Crystal	Method	Remark	Result
RhTe (10-10) (P63/mmc)/Sc5Si3 (10-10) (P63/mcm) stack	r2SCAN+rVV10	-	W_sep 2.43 J m-2; d_min (film–substrate) 2.62 Å; contact potential difference V_CPD 1.69 eV
YInO3 (10-10) (P63cm)/SrSe (100) (Fm-3m) stack	r2SCAN+rVV10	-	W_sep 1.57 J m-2; d_min (film–substrate) 2.45 Å; interfacial dipole energy -0.120 eV
V3Sb (111) (Pm-3n)/RbTmS2 (0001) (R-3m) stack	r2SCAN+rVV10	this method failed a lab check: work of separation	W_sep 0.29 J m-2
Mo (110) (Im-3m)/LuS (100) (Fm-3m) stack	r2SCAN+rVV10	-	W_sep 2.39 J m-2; d_min (film–substrate) 2.62 Å; contact potential difference V_CPD 2.23 eV
BaCu2O2 (100) (I41/amd)/SiSe2 (100) (Ibam) stack	r2SCAN+rVV10	-	W_sep 0.31 J m-2; d_min (film–substrate) 2.30 Å; interfacial dipole energy -0.15 eV
interface between Cr (110) and Pt2Si (101)	r2SCAN+rVV10	-	W_sep 3.69 J m-2; work of adhesion (lesser of the work of separation and twice the metal surface energy) 3.69 J m-2; contact angle (CA) 80 deg; equilibrium interfacial distance d0 2.08 Å
interface between W (110) and YOF (0001)	r2SCAN+rVV10	this method failed a lab check: a work of adhesion's change between two substrates	W_sep 0.610 J m-2; work of adhesion (lesser of the work of separation and twice the metal surface energy) 0.613 J m-2; contact angle (CA) 148 deg
Tl(0001) on Ti-ended Ti2AlC(0001) (211 MAX structure)	r2SCAN+rVV10	-	W_sep 2.36 J m-2; work of adhesion (lesser of the work of separation and twice the metal surface energy) 0.94 J m-2; contact angle (CA) 0 deg; equilibrium interfacial distance d0 2.51 Å
InGaP2 (112) (P-4m2) [zincblende (110)]/AlP (110) (F-43m) stack	r2SCAN+rVV10	-	W_sep 2.10 J m-2; closest approach of atoms across the junction 2.35 Å; dipole at the interface -0.06 eV
BP (111)B (F-43m)/AlN (0001)A (P63mc) stack	r2SCAN+rVV10	-	W_sep 4.79 J m-2; d_min (film–substrate) 1.68 Å; interfacial dipole energy 1.35 eV
KZnF3 (100) (Pm-3m)/KMgF3 (100) (Pm-3m) stack	r2SCAN+rVV10	-	W_sep 1.38 J m-2; d_min (film–substrate) 1.98 Å; interfacial dipole energy -1.05 eV
GdTaO4 (11-1) (P2/c)/ZnS (10-10) (P63mc) stack	r2SCAN+rVV10	-	W_sep 0.781 J m-2; d_min (film–substrate) 1.94 Å; interfacial dipole energy -0.750 eV
LaInO3 (100) (Pnma)/Cu2O (110) (Pn-3m) stack, fit 2	r2SCAN+rVV10	-	W_sep 1.40 J m-2; d_min (film–substrate) 1.79 Å; interfacial dipole energy -0.554 eV
P63/mmc Sr(10-10) on R-3 Mo3Te4(10-11)	r2SCAN+rVV10	-	W_sep 1.81 J m-2; d_min (film–substrate) 3.03 Å; contact potential difference V_CPD -2.42 eV
Pm-3m VRh3(100) on Fm-3m CaS(100)	r2SCAN+rVV10	this method failed a lab check: work of separation	W_sep 1.44 J m-2
CdCl2 (0001) (R-3m)/DyCl3 (021) (Cmcm) stack	r2SCAN+rVV10	-	W_sep 0.118 J m-2; d_min (film–substrate) 3.50 Å; interfacial dipole energy 0.0342 eV
Th (100) (Fm-3m)/BAs (110) (F-43m) stack	r2SCAN+rVV10	this method failed a lab check: work of separation	W_sep 2.35 J m-2
Rh (111) (Fm-3m)/ZrB2 (0001) (P6/mmm) stack	r2SCAN+rVV10	-	W_sep 5.79 J m-2; d_min (film–substrate) 2.52 Å; contact potential difference V_CPD 0.451 eV
NdPt2 (100) (Fd-3m)/SrSnO3 (010) (Pnma) stack	r2SCAN+rVV10	this method failed a lab check: work of separation	W_sep 3.63 J m-2
Zr (0001) (P63/mmc)/Al (111) (Fm-3m) stack	r2SCAN+rVV10	-	W_sep 3.22 J m-2; d_min (film–substrate) 2.71 Å; contact potential difference V_CPD 0.264 eV
Mo (110) (Im-3m)/HfSiO4 (110) (I41/amd) stack	r2SCAN+rVV10	this method failed a lab check: work of separation	W_sep 1.68 J m-2
R-3m CuRhO2(01-12) on Pbca PdSe2(001)	r2SCAN+rVV10	-	W_sep 1.25 J m-2; d_min (film–substrate) 2.36 Å; interfacial dipole energy 0.322 eV
Pm-3m LaCd(100) on Fm-3m TiC(100)	r2SCAN+rVV10	-	W_sep 2.18 J m-2; d_min (film–substrate) 2.54 Å; contact potential difference V_CPD -1.73 eV
MgPdF6 (01-12) (R-3)/LaAlO3 (10-11) (R-3c) stack, fit 2	r2SCAN+rVV10	-	W_sep 1.32 J m-2; d_min (film–substrate) 1.86 Å; interfacial dipole energy 2.51 eV
P4/nbm BaAl2Te4(100) on I41/amd HfSiO4(101)	r2SCAN+rVV10	-	W_sep 0.635 J m-2; d_min (film–substrate) 2.65 Å; interfacial dipole energy 1.37 eV
K2SiF6 (111) (Fm-3m)/CaPtF6 (01-12) (R-3) stack	r2SCAN+rVV10	-	W_sep 0.325 J m-2; d_min (film–substrate) 2.40 Å; interfacial dipole energy -0.829 eV
Pm-3m TaIr3(100) on Pm-3m BaMoO3(100)	r2SCAN+rVV10	-	W_sep 4.23 J m-2; d_min (film–substrate) 2.06 Å; contact potential difference V_CPD 1.74 eV
ZnSiO3 (110) (C2/c)/ZnWO4 (010) (P2/c) stack	r2SCAN+rVV10	-	W_sep 0.75 J m-2; d_min (film–substrate) 1.89 Å; interfacial dipole energy 0.67 eV
TiW (110) (Fd-3m) [bcc (110)]/Cu2HgGeS4 (110) (I-42m) stack	r2SCAN+rVV10	this method failed a lab check: work of separation	W_sep 3.08 J m-2
AlTi4N3 (0001) (P63/mmc)/NdAlO3 (10-11) (R-3c) stack	r2SCAN+rVV10	this method failed a lab check: work of separation	W_sep 1.95 J m-2
NiF2 (110) (P42/mnm)/AlSb (110) (F-43m) stack	r2SCAN+rVV10	-	W_sep 0.60 J m-2; d_min (film–substrate) 1.83 Å; interfacial dipole energy 0.55 eV
I4/mmm Pt2Si(101) on P63/mmc Ru(0001)	r2SCAN+rVV10	-	W_sep 3.45 J m-2; d_min (film–substrate) 2.55 Å; contact potential difference V_CPD 0.05 eV